Calculated properties

Ni4Pd3In3 (space group P2/m) was studied in DFT (PBEsol), where its lowest Γ-point phonon frequency excluding acoustic modes (imaginary reported as negative) equals 67.96 cm^-1.

AgRu7 (space group P4/mmm, #123) was studied in HSE06 hybrid DFT, where its lowest Γ-point phonon frequency excluding acoustic modes (imaginary reported as negative) equals 71.86 cm^-1.

Within DFT (PBEsol), Ni3Ge (space group P63/mmc) (+1.2% uniaxial strain along [1-100]) is found to have a lowest Γ-point phonon frequency excluding acoustic modes (imaginary reported as negative) of 44.13 cm^-1.

Within PET-OMat-S (machine-learned potential), LiCd2GaS4 (space group I-42m) (+1.5% biaxial strain in the (001) plane) is found to have a lowest Γ-point phonon frequency excluding acoustic modes (imaginary reported as negative) of 64.13 cm^-1.

Within PET-MAD-S 1.6+D3(BJ) (machine-learned potential), orthorhombic silicon(IV) sulfide (space group Ibam, #72) is found to have a lowest Γ-point phonon frequency excluding acoustic modes (imaginary reported as negative) of 78.10 cm^-1.

Within HSE06 hybrid DFT, Cu3Ir (space group I4/mmm, #139) is found to have a lowest Γ-point phonon frequency excluding acoustic modes (imaginary reported as negative) of 140.8 cm^-1.

Within SevenNet-0 (machine-learned potential), cubic Laves phase YbCo2 is found to have a lowest Γ-point phonon frequency excluding acoustic modes (imaginary reported as negative) of -66.99 cm^-1.

Within PET-OMAD-S (machine-learned potential), In2Al3P3Sb2 (space group R3m) is found to have a lowest Γ-point phonon frequency excluding acoustic modes (imaginary reported as negative) of 28.98 cm^-1.

Cs2Rb3H5 (space group C2/m) was studied in DFT (PBEsol), where its lowest Γ-point phonon frequency excluding acoustic modes (imaginary reported as negative) equals 23.37 cm^-1, its mean electronic dielectric constant ε∞ equals 3.075 and its zero-frequency electronic refractive index (directional average) equals 1.754.

Within HISS, Al4N2PAs (space group I-42m) is found to have a lowest Γ-point phonon frequency excluding acoustic modes (imaginary reported as negative) of 185.6 cm^-1.

Within r2SCAN+rVV10, ZrPtSe3Te (space group P3m1, #156) is found to have a lowest Γ-point phonon frequency excluding acoustic modes (imaginary reported as negative) of 25.68 cm^-1.

Within DFT (PBEsol), MgPt2Si (space group I4/mmm, #139) is found to have a lowest Γ-point phonon frequency excluding acoustic modes (imaginary reported as negative) of -40.20 cm^-1.

CaH4S2Br2 (space group C2/m) was studied in DFT (PBEsol), where its lowest Γ-point phonon frequency excluding acoustic modes (imaginary reported as negative) equals -205.0 cm^-1, its mean electronic dielectric constant ε∞ equals 3.200 and its zero-frequency electronic refractive index (directional average) equals 1.789.

SrRhGe3 (space group I4mm, #107) (at 10 GPa) was studied in r2SCAN meta-GGA, where its lowest Γ-point phonon frequency excluding acoustic modes (imaginary reported as negative) equals 113.2 cm^-1.

Within SevenNet-l3i5+D3(BJ) (machine-learned potential), stannite Cu2HgSnSe4 (space group I-42m, #121) is found to have a lowest Γ-point phonon frequency excluding acoustic modes (imaginary reported as negative) of 28.38 cm^-1.

Within PET-OMat-S (machine-learned potential), niobium diarsenide (space group C2/m, #12) is found to have a lowest Γ-point phonon frequency excluding acoustic modes (imaginary reported as negative) of 122.2 cm^-1.

Within PET-MAD-S 1.6 (machine-learned potential), In2TiF6 (space group C2/m, #12) is found to have a lowest Γ-point phonon frequency excluding acoustic modes (imaginary reported as negative) of 20.73 cm^-1.

AuGaS2 (space group I-42d, #122) (on the lattice of AgGaS2) was studied in MACE-MPA-0 (machine-learned potential), where its lowest Γ-point phonon frequency excluding acoustic modes (imaginary reported as negative) equals -29.59 cm^-1.

Pb4GeSe3Te2 (space group R3m, #160) was studied in r2SCAN meta-GGA, where its lowest Γ-point phonon frequency excluding acoustic modes (imaginary reported as negative) equals -86.26 cm^-1.

Within HSE06 hybrid DFT, MgHg2Zn3Te6 (space group P3m1) (-1.2% uniaxial strain along [0001]) is found to have a lowest Γ-point phonon frequency excluding acoustic modes (imaginary reported as negative) of 17.79 cm^-1.

Within r2SCAN meta-GGA, Rh2O3(II)-type gallium sesquioxide (-0.5% biaxial strain in the (010) plane) is found to have a lowest Γ-point phonon frequency excluding acoustic modes (imaginary reported as negative) of 139.5 cm^-1.

Within PET-OMat-S (machine-learned potential), W3Cu2 (space group I4/mmm, #139) is found to have a lowest Γ-point phonon frequency excluding acoustic modes (imaginary reported as negative) of 100.2 cm^-1.

HgBe3S3Se (space group R3m, #160) was studied in r2SCAN meta-GGA, where its lowest Γ-point phonon frequency excluding acoustic modes (imaginary reported as negative) equals 35.77 cm^-1, its mean electronic dielectric constant ε∞ equals 5.934 and its zero-frequency electronic refractive index (directional average) equals 2.436.

ordered Cd0.6Hg0.4S (space group R3m, #160) (-3% uniaxial strain along [0001]) was studied in HSE06 hybrid DFT, where its lowest Γ-point phonon frequency excluding acoustic modes (imaginary reported as negative) equals 22.96 cm^-1.

Ti2WC2 (space group R3m) was studied in HSE06 hybrid DFT, where its lowest Γ-point phonon frequency excluding acoustic modes (imaginary reported as negative) equals 134.5 cm^-1.

Within DFT (PBEsol), RbKAuAs (space group P21/m, #11) (on the lattice of RbKAgAs) is found to have a lowest Γ-point phonon frequency excluding acoustic modes (imaginary reported as negative) of 44.72 cm^-1.

RuRhZnSn (space group F-43m) was studied in HSE06 hybrid DFT (remark: doubtful: differences from other cells or methods may come from unequal k-meshes, smearings or other settings), where its lowest Γ-point phonon frequency excluding acoustic modes (imaginary reported as negative) equals 186.8 cm^-1.

Within GFN1-xTB (tight binding), B5As2P3 (space group R3m, #160) is found to have a lowest Γ-point phonon frequency excluding acoustic modes (imaginary reported as negative) of 110.9 cm^-1.

Sr3YAl8 (space group P3m1, #156) was studied in DFT (PBEsol), where its lowest Γ-point phonon frequency excluding acoustic modes (imaginary reported as negative) equals 96.59 cm^-1, its phonon resistivity ρph perpendicular to c at room temperature equals 32.42 micro-ohm cm, its phonon-limited resistivity along the c axis at room temperature equals 30.75 micro-ohm cm, its EPC constant λ equals 0.418 and its mean free path of electrons at room temperature equals 5.788 nm.

CsRbPdH4 (space group Pmmm, #47) was studied in N12, where its lowest Γ-point phonon frequency excluding acoustic modes (imaginary reported as negative) equals 38.96 cm^-1, its mean electronic dielectric constant ε∞ equals 2.992 and its zero-frequency electronic refractive index (directional average) equals 1.730.

Within PET-OMat-S (machine-learned potential), TiMoCo6 (space group P4/mmm, #123) is found to have a lowest Γ-point phonon frequency excluding acoustic modes (imaginary reported as negative) of 162.2 cm^-1.

Hg2Zn2Se3Te (space group Cm, #8) (+2.4% biaxial strain in the (001) plane, other dimensions held) was studied in PET-MAD-S 1.6 (machine-learned potential), where its lowest Γ-point phonon frequency excluding acoustic modes (imaginary reported as negative) equals 22.66 cm^-1.